Electrons in Bi2SeS2 [Immm] was studied in r2SCAN with spin–orbit coupling (remark: The undoped crystal's own electrons and holes change the coefficient by 10 μV/K or more up to 10¹⁹ per cm³ at 600 K and up to 10¹⁹ at 900 K, and the second set's often at heavier doping and lower temperature too. Those values hang on the gap, and on giving electrons and holes the same relaxation time. r2SCAN usually makes a gap too narrow. HSE06 gives these bands a gap of 0.41 eV), where its thermopower at 600 K for a doping level of 1e+18 cm⁻³ equals -143 μV/K, its thermopower at 600 K for a doping level of 1e+19 cm⁻³ equals -304 μV/K, its thermopower at 600 K for a doping level of 1e+20 cm⁻³ equals -158 μV/K and its thermopower at 600 K for a doping level of 1e+21 cm⁻³ equals -56 μV/K.

Within r2SCAN with spin–orbit coupling, holes in zinc-blende HgSe [F-43m] (remark: The undoped crystal's own electrons and holes change the coefficient by 10 μV/K or more up to 10¹⁹ per cm³ at 300 K, up to 10²⁰ at 600 K and up to 10²⁰ at 900 K, and the second set's often at heavier doping and lower temperature too. Those values, of which some even have their sign reversed, hang on the overlap, and on giving electrons and holes the same relaxation time. r2SCAN can close a real gap. HSE06 gives these bands no gap) is found to have a thermopower at 600 K for a doping level of 1e+18 cm⁻³ of -39 μV/K, a thermopower at 600 K for a doping level of 1e+19 cm⁻³ of 7 μV/K, a thermopower at 600 K for a doping level of 1e+20 cm⁻³ of 175 μV/K and a thermopower at 600 K for a doping level of 1e+21 cm⁻³ of 90 μV/K.

Within r2SCAN with spin–orbit coupling, electrons in the conduction band of orthorhombic CdNaSb [No. 62] (remark: The undoped crystal's own electrons and holes change the coefficient by 10 μV/K or more up to 10¹⁹ per cm³ at 600 K and up to 10¹⁹ at 900 K, and the second set's often at heavier doping and lower temperature too. Those values hang on the gap, and on giving electrons and holes the same relaxation time. r2SCAN usually makes a gap too narrow. HSE06 gives these bands a gap of 0.43 eV) is found to have a thermopower at 600 K for a doping level of 1e+18 cm⁻³ of -231 μV/K, a thermopower at 600 K for a doping level of 1e+19 cm⁻³ of -250 μV/K, a thermopower at 600 K for a doping level of 1e+20 cm⁻³ of -112 μV/K and a thermopower at 600 K for a doping level of 1e+21 cm⁻³ of -60 μV/K.

Electrons in the conduction band of orthorhombic HfO₂ [No. 61] was studied in r2SCAN with spin–orbit coupling, where its thermopower at 600 K for a doping level of 1e+18 cm⁻³ equals -656 μV/K, its thermopower at 600 K for a doping level of 1e+19 cm⁻³ equals -459 μV/K, its thermopower at 600 K for a doping level of 1e+20 cm⁻³ equals -266 μV/K and its thermopower at 600 K for a doping level of 1e+21 cm⁻³ equals -110 μV/K.

Electrons in YTa3O9 [P21/m] was studied in r2SCAN with spin–orbit coupling, where its thermopower at 600 K for a doping level of 1e+18 cm⁻³ equals -682 μV/K, its thermopower at 600 K for a doping level of 1e+19 cm⁻³ equals -484 μV/K, its thermopower at 600 K for a doping level of 1e+20 cm⁻³ equals -290 μV/K and its thermopower at 600 K for a doping level of 1e+21 cm⁻³ equals -118 μV/K.

Electrons in Hf2TiPd4As4 [Pm] was studied in HSE06 with spin–orbit coupling, where its thermopower at 600 K for a doping level of 1e+18 cm⁻³ equals 9 μV/K, its thermopower at 600 K for a doping level of 1e+19 cm⁻³ equals 7 μV/K, its thermopower at 600 K for a doping level of 1e+20 cm⁻³ equals -6 μV/K and its thermopower at 600 K for a doping level of 1e+21 cm⁻³ equals -46 μV/K.

Within HSE06 with spin–orbit coupling, hole carriers in tetragonal YScAs₂O₈ [No. 119] is found to have a thermopower at 600 K for a doping level of 1e+18 cm⁻³ of 824 μV/K, a thermopower at 600 K for a doping level of 1e+19 cm⁻³ of 626 μV/K, a thermopower at 600 K for a doping level of 1e+20 cm⁻³ of 428 μV/K and a thermopower at 600 K for a doping level of 1e+21 cm⁻³ of 236 μV/K.

Within r2SCAN with spin–orbit coupling, electrons in the conduction band of orthorhombic HgCu₂GeTe₂S₂ [No. 42] (remark: The undoped crystal's own electrons and holes change the coefficient by 10 μV/K or more up to 10¹⁹ per cm³ at 300 K, up to 10¹⁹ at 600 K and up to 10²⁰ at 900 K, and the second set's often at heavier doping and lower temperature too. Those values hang on the overlap, and on giving electrons and holes the same relaxation time. r2SCAN can close a real gap. HSE06 gives these bands a gap of 0.40 eV) is found to have a thermopower at 600 K for a doping level of 1e+18 cm⁻³ of -23 μV/K, a thermopower at 600 K for a doping level of 1e+19 cm⁻³ of -37 μV/K and a thermopower at 600 K for a doping level of 1e+20 cm⁻³ of -80 μV/K.

Within r2SCAN with spin–orbit coupling, electrons in the conduction band of monoclinic Nb₂TiO₇ [No. 8] is found to have a thermopower at 600 K for a doping level of 1e+18 cm⁻³ of -588 μV/K, a thermopower at 600 K for a doping level of 1e+19 cm⁻³ of -390 μV/K, a thermopower at 600 K for a doping level of 1e+20 cm⁻³ of -198 μV/K and a thermopower at 600 K for a doping level of 1e+21 cm⁻³ of -32 μV/K.

Electrons in In2SnTe4 [I-4] was studied in HSE06 with spin–orbit coupling, where its thermopower at 600 K for a doping level of 1e+18 cm⁻³ equals -437 μV/K, its thermopower at 600 K for a doping level of 1e+19 cm⁻³ equals -252 μV/K, its thermopower at 600 K for a doping level of 1e+20 cm⁻³ equals -102 μV/K and its thermopower at 600 K for a doping level of 1e+21 cm⁻³ equals -89 μV/K.

Within HSE06 with spin–orbit coupling, holes in Ag2AlBS4 [I-4] is found to have a thermopower at 600 K for a doping level of 1e+18 cm⁻³ of 732 μV/K, a thermopower at 600 K for a doping level of 1e+19 cm⁻³ of 534 μV/K, a thermopower at 600 K for a doping level of 1e+20 cm⁻³ of 339 μV/K and a thermopower at 600 K for a doping level of 1e+21 cm⁻³ of 165 μV/K.

Hole carriers in tetragonal In₂GeSe [No. 122] was studied in r2SCAN with spin–orbit coupling (remark: The undoped crystal's own electrons and holes change the coefficient by 10 μV/K or more up to 10¹⁸ per cm³ at 300 K, up to 10¹⁹ at 600 K and up to 10²⁰ at 900 K, and the second set's often at heavier doping and lower temperature too. Those values, of which some even have their sign reversed, hang on the gap, and on giving electrons and holes the same relaxation time. r2SCAN usually makes a gap too narrow. HSE06 gives these bands a gap of 0.43 eV), where its thermopower at 600 K for a doping level of 1e+18 cm⁻³ equals -81 μV/K, its thermopower at 600 K for a doping level of 1e+19 cm⁻³ equals 287 μV/K, its thermopower at 600 K for a doping level of 1e+20 cm⁻³ equals 277 μV/K and its thermopower at 600 K for a doping level of 1e+21 cm⁻³ equals 114 μV/K.

Electrons in UO2(OH)2 [Cmce] was studied in HSE06 with spin–orbit coupling (remark: The electrons are so heavy that they may hop rather than move in bands, which the calculation assumes), where its thermopower at 600 K for a doping level of 1e+18 cm⁻³ equals -790 μV/K, its thermopower at 600 K for a doping level of 1e+19 cm⁻³ equals -591 μV/K, its thermopower at 600 K for a doping level of 1e+20 cm⁻³ equals -393 μV/K and its thermopower at 600 K for a doping level of 1e+21 cm⁻³ equals -196 μV/K.

Hole carriers in trigonal Al₂Mg₂S₅ [No. 164] was studied in r2SCAN with spin–orbit coupling, where its thermopower at 600 K for a doping level of 1e+18 cm⁻³ equals 700 μV/K, its thermopower at 600 K for a doping level of 1e+19 cm⁻³ equals 501 μV/K, its thermopower at 600 K for a doping level of 1e+20 cm⁻³ equals 304 μV/K and its thermopower at 600 K for a doping level of 1e+21 cm⁻³ equals 108 μV/K.

Holes in WC-type NbN [P-6m2] was studied in r2SCAN with spin–orbit coupling (remark: The undoped crystal's own electrons and holes change the coefficient by 10 μV/K or more up to 10²⁰ per cm³ at 300 K, up to 10²¹ at 600 K and up to 10²¹ at 900 K, and the second set's often at heavier doping and lower temperature too. Those values hang on the overlap, and on giving electrons and holes the same relaxation time. r2SCAN can close a real gap. HSE06 gives these bands no gap), where its thermopower at 600 K for a doping level of 1e+18 cm⁻³ equals 49 μV/K, its thermopower at 600 K for a doping level of 1e+19 cm⁻³ equals 50 μV/K, its thermopower at 600 K for a doping level of 1e+20 cm⁻³ equals 54 μV/K and its thermopower at 600 K for a doping level of 1e+21 cm⁻³ equals 72 μV/K.

Electrons in the conduction band of rhombohedral In₄CdAs₄Se [No. 160] was studied in r2SCAN with spin–orbit coupling (remark: The undoped crystal's own electrons and holes change the coefficient by 10 μV/K or more up to 10¹⁸ per cm³ at 600 K and up to 10¹⁸ at 900 K, and the second set's often at heavier doping and lower temperature too. Those values hang on the gap, and on giving electrons and holes the same relaxation time. r2SCAN usually makes a gap too narrow. HSE06 gives these bands a gap of 0.35 eV), where its thermopower at 600 K for a doping level of 1e+18 cm⁻³ equals -113 μV/K and its thermopower at 600 K for a doping level of 1e+19 cm⁻³ equals -70 μV/K.

Within HSE, holes in SrErCuS3 [Cmcm] is found to have a thermopower at 600 K for a doping level of 1e+18 cm⁻³ of 658 μV/K, a thermopower at 600 K for a doping level of 1e+19 cm⁻³ of 460 μV/K, a thermopower at 600 K for a doping level of 1e+20 cm⁻³ of 267 μV/K and a thermopower at 600 K for a doping level of 1e+21 cm⁻³ of 107 μV/K.

Holes in PrOI [P4/nmm] was studied in r2SCAN with spin–orbit coupling, where its thermopower at 600 K for a doping level of 1e+18 cm⁻³ equals 675 μV/K, its thermopower at 600 K for a doping level of 1e+19 cm⁻³ equals 478 μV/K, its thermopower at 600 K for a doping level of 1e+20 cm⁻³ equals 285 μV/K and its thermopower at 600 K for a doping level of 1e+21 cm⁻³ equals 114 μV/K.

Within HSE06 with spin–orbit coupling, holes in BaAs2 [Pc] is found to have a thermopower at 600 K for a doping level of 1e+18 cm⁻³ of 710 μV/K, a thermopower at 600 K for a doping level of 1e+19 cm⁻³ of 525 μV/K, a thermopower at 600 K for a doping level of 1e+20 cm⁻³ of 328 μV/K and a thermopower at 600 K for a doping level of 1e+21 cm⁻³ of 139 μV/K.

Within HSE06 with spin–orbit coupling, electrons in the conduction band of tetragonal ThOSe [No. 129] is found to have a thermopower at 600 K for a doping level of 1e+18 cm⁻³ of -482 μV/K, a thermopower at 600 K for a doping level of 1e+19 cm⁻³ of -287 μV/K and a thermopower at 600 K for a doping level of 1e+20 cm⁻³ of -115 μV/K.

Within r2SCAN with spin–orbit coupling, electrons in K2NiAs2 [Cmcm] (remark: The undoped crystal's own electrons and holes change the coefficient by 10 μV/K or more up to 10¹⁸ per cm³ at 300 K, up to 10¹⁹ at 600 K and up to 10²⁰ at 900 K, and the second set's often at heavier doping and lower temperature too. Those values hang on the gap, and on giving electrons and holes the same relaxation time. r2SCAN usually makes a gap too narrow. HSE06 gives these bands a gap of 1.41 eV) is found to have a thermopower at 600 K for a doping level of 1e+18 cm⁻³ of -221 μV/K, a thermopower at 600 K for a doping level of 1e+19 cm⁻³ of -281 μV/K, a thermopower at 600 K for a doping level of 1e+20 cm⁻³ of -246 μV/K and a thermopower at 600 K for a doping level of 1e+21 cm⁻³ of -110 μV/K.

Holes in MoO2F2 [Cmcm] was studied in HSE06 with spin–orbit coupling, where its thermopower at 600 K for a doping level of 1e+18 cm⁻³ equals 720 μV/K, its thermopower at 600 K for a doping level of 1e+19 cm⁻³ equals 522 μV/K, its thermopower at 600 K for a doping level of 1e+20 cm⁻³ equals 324 μV/K and its thermopower at 600 K for a doping level of 1e+21 cm⁻³ equals 129 μV/K.

Within r2SCAN with spin–orbit coupling, electrons in In2Si2O7 [Fd-3m] is found to have a thermopower at 600 K for a doping level of 1e+18 cm⁻³ of -433 μV/K, a thermopower at 600 K for a doping level of 1e+19 cm⁻³ of -240 μV/K and a thermopower at 600 K for a doping level of 1e+20 cm⁻³ of -85 μV/K.

Within r2SCAN with spin–orbit coupling, hole carriers in cubic HfMg₆S₈ [No. 225] is found to have a thermopower at 600 K for a doping level of 1e+18 cm⁻³ of 720 μV/K, a thermopower at 600 K for a doping level of 1e+19 cm⁻³ of 522 μV/K, a thermopower at 600 K for a doping level of 1e+20 cm⁻³ of 326 μV/K and a thermopower at 600 K for a doping level of 1e+21 cm⁻³ of 149 μV/K.

Electrons in the conduction band of monoclinic GaC₄N₂H₄Cl₃ [No. 15] was studied in HSE06 with spin–orbit coupling, where its thermopower at 600 K for a doping level of 1e+18 cm⁻³ equals -734 μV/K, its thermopower at 600 K for a doping level of 1e+19 cm⁻³ equals -535 μV/K, its thermopower at 600 K for a doping level of 1e+20 cm⁻³ equals -337 μV/K and its thermopower at 600 K for a doping level of 1e+21 cm⁻³ equals -137 μV/K.

Within r2SCAN with spin–orbit coupling, electrons in LiBaGe2 [Pnma] (remark: The undoped crystal's own electrons and holes change the coefficient by 10 μV/K or more up to 10²¹ per cm³ at 300 K, up to 10²¹ at 600 K and up to 10²¹ at 900 K, and the second set's often at heavier doping and lower temperature too. Those values, of which some even have their sign reversed, hang on the overlap, and on giving electrons and holes the same relaxation time. r2SCAN can close a real gap. HSE06 gives these bands no gap) is found to have a thermopower at 600 K for a doping level of 1e+18 cm⁻³ of 2 μV/K, a thermopower at 600 K for a doping level of 1e+19 cm⁻³ of 2 μV/K, a thermopower at 600 K for a doping level of 1e+20 cm⁻³ of 2 μV/K and a thermopower at 600 K for a doping level of 1e+21 cm⁻³ of 5 μV/K.

Within r2SCAN with spin–orbit coupling, electrons in the conduction band of chalcopyrite GaInP₂ is found to have a thermopower at 600 K for a doping level of 1e+18 cm⁻³ of -335 μV/K, a thermopower at 600 K for a doping level of 1e+19 cm⁻³ of -188 μV/K and a thermopower at 600 K for a doping level of 1e+20 cm⁻³ of -173 μV/K.

Within r2SCAN with spin–orbit coupling, hole carriers in rhombohedral ScLa₃O₆ [No. 148] (remark: The holes are so heavy that they may hop rather than move in bands, which the calculation assumes) is found to have a thermopower at 600 K for a doping level of 1e+18 cm⁻³ of 824 μV/K, a thermopower at 600 K for a doping level of 1e+19 cm⁻³ of 626 μV/K, a thermopower at 600 K for a doping level of 1e+20 cm⁻³ of 427 μV/K and a thermopower at 600 K for a doping level of 1e+21 cm⁻³ of 230 μV/K.

Within r2SCAN with spin–orbit coupling, electrons in the conduction band of monoclinic In₂Cu₂Se₃S [No. 5] (remark: The undoped crystal's own electrons and holes change the coefficient by 10 μV/K or more up to 10¹⁸ per cm³ at 600 K and up to 10¹⁹ at 900 K, and the second set's often at heavier doping and lower temperature too. Those values hang on the gap, and on giving electrons and holes the same relaxation time. r2SCAN usually makes a gap too narrow. HSE06 gives these bands a gap of 0.85 eV) is found to have a thermopower at 600 K for a doping level of 1e+18 cm⁻³ of -110 μV/K and a thermopower at 600 K for a doping level of 1e+19 cm⁻³ of -98 μV/K.

Within HSE06 with spin–orbit coupling, hole carriers in monoclinic Ag₂SeO₃ [No. 14] is found to have a thermopower at 600 K for a doping level of 1e+18 cm⁻³ of 804 μV/K, a thermopower at 600 K for a doping level of 1e+19 cm⁻³ of 606 μV/K, a thermopower at 600 K for a doping level of 1e+20 cm⁻³ of 407 μV/K and a thermopower at 600 K for a doping level of 1e+21 cm⁻³ of 212 μV/K.

Electrons in the conduction band of orthorhombic In₄Te₃ [No. 58] was studied in r2SCAN with spin–orbit coupling (remark: The undoped crystal's own electrons and holes change the coefficient by 10 μV/K or more up to 10¹⁸ per cm³ at 600 K and up to 10¹⁹ at 900 K, and the second set's often at heavier doping and lower temperature too. Those values hang on the gap, and on giving electrons and holes the same relaxation time. r2SCAN usually makes a gap too narrow. HSE06 gives these bands a gap of 0.44 eV), where its thermopower at 600 K for a doping level of 1e+18 cm⁻³ equals -277 μV/K, its thermopower at 600 K for a doping level of 1e+19 cm⁻³ equals -287 μV/K, its thermopower at 600 K for a doping level of 1e+20 cm⁻³ equals -171 μV/K and its thermopower at 600 K for a doping level of 1e+21 cm⁻³ equals -59 μV/K.

Electrons in the conduction band of orthorhombic ZnMg₅N₄ [No. 59] was studied in HSE06 with spin–orbit coupling, where its thermopower at 600 K for a doping level of 1e+18 cm⁻³ equals -377 μV/K, its thermopower at 600 K for a doping level of 1e+19 cm⁻³ equals -189 μV/K and its thermopower at 600 K for a doping level of 1e+20 cm⁻³ equals -60 μV/K.